{"compound": "trigonal BaLaPd2P2 (barium lanthanum palladium phosphide)", "space_group": "P-3m1, no. 164", "method": "DFT (PBEsol)", "volume of the unit cell (Z = 1) [Å³]": 131.7}
{"compound": "triclinic Bi4Sr2BaKO12", "space_group": "P1, no. 1", "method": "DFT (r2SCAN)", "conventional cell volume [Å³]": 311.8, "number of formula units Z": 1}
{"compound": "tetragonal Ni5BiTe2 (nickel bismuth telluride)", "space_group": "I4/mmm, no. 139", "method": "DFT (LDA)", "unit cell volume (Z = 2) [Å³]": 264.6}
{"compound": "HfTiO4", "space_group": "P21", "method": "DFT (PBEsol)", "unit-cell volume [Å³]": 126.0, "number of atoms in the cell": 12}
{"compound": "orthorhombic TaC (tantalum carbide)", "space_group": "Cmcm, no. 63", "method": "hybrid DFT (HSE06)", "cell volume V (Z = 4) [Å³]": 97.19}
{"compound": "orthorhombic intermetallic TaMo2", "space_group": "Fmmm, no. 69", "method": "rev-vdW-DF2", "unit cell volume (Z = 4) [Å³]": 196.7}
{"compound": "Ca3YLu2Co6", "space_group": "Cmmm", "method": "DFT (r2SCAN)", "conventional cell volume [Å³]": 434.1, "number of atoms in the cell": 24}
{"compound": "tetragonal Cu2BaPBr", "space_group": "I4mm, no. 107", "method": "PET-OMAD-S (machine-learned potential)", "volume of the conventional unit cell (Z = 2) [Å³]": 225.0, "volume per atom [Å³]": 22.50}
{"compound": "cubic MgCr2S4 (magnesium thiochromite)", "space_group": "Fd-3m, no. 227", "method": "DFT (PBEsol)", "volume of the conventional unit cell [Å³]": 1022, "number of atoms in the cell": 56}
{"compound": "rhombohedral MgCdZn3O5 (magnesium cadmium zinc oxide)", "space_group": "R3m, no. 160", "method": "DFT (PBE)", "unit cell volume (hexagonal axes) [Å³]": 393.8, "number of formula units Z": 3, "volume per atom [Å³]": 13.13}
{"compound": "orthorhombic CuScO2 (copper scandium oxide)", "space_group": "Pna2_1, no. 33", "method": "DFT (r2SCAN)", "volume of the unit cell [Å³]": 204.3, "number of formula units Z": 4, "volume per atom [Å³]": 12.77}
{"compound": "CsLiTiSe3", "space_group": "Cmcm", "method": "r2SCAN+rVV10", "volume of the unit cell [Å³]": 645.6, "number of atoms in the cell": 24, "volume per atom [Å³]": 26.90}
{"compound": "Hf3PdAu2Al3", "space_group": "P-62m", "method": "DFT (r2SCAN)", "unit cell volume (9 atoms) [Å³]": 160.5}
{"compound": "trigonal PtRbO6Cl", "space_group": "P312, no. 149", "method": "r2SCAN+D3(BJ)-ATM", "cell volume [Å³]": 130.5, "number of atoms in the cell": 9, "volume per atom [Å³]": 14.50}
{"compound": "rhombohedral Li8SnO6 (octalithium stannate)", "space_group": "R-3, no. 148", "method": "PET-OMAD-S (machine-learned potential)", "volume of the conventional unit cell (hexagonal axes, 45 atoms) [Å³]": 392.6}
{"compound": "TaNbPd2", "space_group": "P4/mmm", "method": "AM05", "unit cell volume (4 atoms) [Å³]": 62.83}
{"compound": "rhombohedral CsBiSe2 (cesium bismuth selenide)", "space_group": "R3m, no. 160", "method": "DFT (PBEsol)", "conventional cell volume (hexagonal axes, 12 atoms) [Å³]": 396.7}
{"compound": "monoclinic Ga3AlPAs2Sb", "space_group": "Cm, no. 8", "method": "GFN1-xTB (tight binding)", "volume of the conventional unit cell [Å³]": 386.0, "number of formula units Z": 2, "volume per atom [Å³]": 24.13}
{"compound": "orthorhombic Zn2PbO4 (zinc lead oxide)", "space_group": "Cmmm, no. 65", "method": "TPSS", "volume of the conventional unit cell (14 atoms) [Å³]": 180.1, "volume per atom [Å³]": 12.86}
{"compound": "tetragonal InS (indium monosulfide)", "space_group": "I4/mcm, no. 140", "method": "DFT (r2SCAN)", "unit cell volume [Å³]": 410.1, "number of atoms in the cell": 16}
{"compound": "orthorhombic Sr3Cu2Ge3 (strontium copper germanide)", "space_group": "Cmcm, no. 63", "method": "DFT (r2SCAN)", "unit cell volume [Å³]": 785.0, "number of atoms in the cell": 32}
{"compound": "tetragonal intermetallic Ti3W2Al", "space_group": "P4/mmm, no. 123", "method": "r2SCAN+SOC", "unit cell volume [Å³]": 96.42, "number of atoms in the cell": 6}
{"compound": "tetragonal Rh2CaSiP", "space_group": "I4mm, no. 107", "method": "DFT (r2SCAN)", "unit-cell volume [Å³]": 160.6, "number of formula units Z": 2, "volume per atom [Å³]": 16.06}
{"compound": "orthorhombic intermetallic Ti2TaMo2Ru2", "space_group": "Pnma, no. 62", "method": "DFT (r2SCAN)", "volume of the conventional unit cell [Å³]": 429.0, "number of formula units Z": 4}
{"compound": "monoclinic Pt2P3N", "space_group": "P2_1, no. 4", "method": "DFT (PBEsol)", "unit cell volume (12 atoms) [Å³]": 167.2}
{"compound": "rhombohedral Ag2HfWO6 (silver hafnium tungsten oxide)", "space_group": "R-3, no. 148", "method": "hybrid DFT (HSE06)", "cell volume (hexagonal axes, Z = 3) [Å³]": 369.0, "volume per atom [Å³]": 12.30}
{"compound": "monoclinic RbKBr6 (rubidium potassium bromide)", "space_group": "P2/m, no. 10", "method": "DFT (r2SCAN)", "conventional cell volume [Å³]": 297.2, "number of formula units Z": 1}
{"compound": "tetragonal MgBa2S2Br2", "space_group": "I4/mmm, no. 139", "method": "DFT (PBEsol)", "cell volume V [Å³]": 398.6, "number of formula units Z": 2}
{"compound": "tetragonal CaRuFeP2 (calcium ruthenium iron phosphide)", "space_group": "I-4m2, no. 119", "method": "SCAN", "volume of the unit cell [Å³]": 152.3, "number of formula units Z": 2, "volume per atom [Å³]": 15.23}
{"compound": "trigonal intermetallic ZrTiFeCo3", "space_group": "P-3m1, no. 164", "method": "DFT (PBE)", "cell volume V [Å³]": 158.3, "number of atoms in the cell": 12}
{"compound": "B2 CoTi", "space_group": "Pm-3m, no. 221", "method": "r2SCAN+D3", "unit cell volume [Å³]": 26.18, "number of formula units Z": 1}
{"compound": "Ti2VCl6", "space_group": "C2/m", "method": "r2SCAN+U+rVV10", "conventional cell volume [Å³]": 404.5, "number of atoms in the cell": 18}